| compound | symmetry | case | theory | remark | result |
|---|---|---|---|---|---|
| tetragonal Zr<sub>4</sub>NiCu | I422, no. 97 | - | DFT-r2SCAN | - | elastic constant (C11) 152 GPa; elastic constant (C12) 123 GPa; elastic constant (C13) 96.3 GPa; elastic constant (C33) 136 GPa; elastic constant (C44) 21.8 GPa; elastic constant (C66) 6.5 GPa |
| platinum cobaltate delafossite | - | (11-20) face, no spin | DFT-r2SCAN | - | surface energy 2.03 J/m² |
| tetragonal NbFeGe | P4/nmm, no. 129 | - | DFT-r2SCAN | - | states at the Fermi level 0.40 per eV per atom |
| NaNi2P3O10 | P21/m | - | r2SCAN+U | - | quadrupole coupling size (Ni) 3.90 MHz; highest NQR line (Ni) 2.03 MHz |
| monoclinic Ga<sub>2</sub>TeS<sub>2</sub> | Cc, no. 9 | N<sub>S</sub>, site 4a at 0.03 0.41 0.11, in the growth that favours it most | r2SCAN+rVV10 with HSE06 band edges | further charges may be stable | formation energy with Fermi level in mid gap 1.71 eV |
| half-Heusler MnNiAs | - | - | DFT-r2SCAN | - | states at the Fermi level per eV per atom of its element (Mn 3d) 0.19; states at the Fermi level per eV per atom of its element (Ni 3d) 0.29; states at the Fermi level per eV per atom of its element (As 4s) 0.033; states at the Fermi level per eV per atom of its element (As 4p) 0.26 |
| triclinic RbCrSn<sub>2</sub>Cl<sub>8</sub> | P-1, no. 2 | - | r2SCAN+U+rVV10 | - | Neel temperature 1.8 K; mean field temperature 3.1 K; Curie Weiss temperature -2.5 K; magnon bandwidth 0.59 meV; fastest magnon speed 0.45 km/s; slowest magnon speed 0.16 km/s |
| C40 vanadium disilicide | - | +1% biaxial strain in the (11-20) plane, other dimensions held | DFT-r2SCAN | doubtful | energy relative to the unstrained cell 3.875 meV/atom |
| rhombohedral NiPt<sub>2</sub>Cu | R-3m, no. 166 | - | DFT-r2SCAN | - | field gradient Vzz (Ni) -1.78 ×10²¹ V/m²; field gradient's asymmetry (Ni) 0.00; quadrupole coupling size (Ni) 6.97 MHz; highest NQR line (Ni) 3.49 MHz; field gradient Vzz (Cu) -2.02 ×10²¹ V/m²; field gradient's asymmetry (Cu) 0.00 |
| monoclinic silver(I,III) oxide | P2<sub>1</sub>/c, no. 14 | at 600 K | DFT-r2SCAN | - | lattice thermal conductivity 3.1 W/(m K); isotopically pure lattice thermal conductivity 3.1 W/(m K); lattice thermal conductivity in 100 nm grains 2.7 W/(m K); lattice thermal diffusivity 1.1 mm²/s; isochoric heat capacity 2.92 MJ/(m³ K); heat capacity weighted anharmonic linewidth percent of frequency 3.5 |
| hexagonal CeRh<sub>3</sub>B<sub>2</sub> | P6/mmm, no. 191 | - | DFT-r2SCAN | - | elastic constant (C11) 377 GPa; elastic constant (C12) 103 GPa; elastic constant (C13) 181 GPa; elastic constant (C33) 297 GPa; elastic constant (C44) 112 GPa |
| trigonal GaAl<sub>2</sub>PSb<sub>2</sub> | P3m1, no. 156 | - | DFT-PBEsol | - | bulk modulus 58 GPa |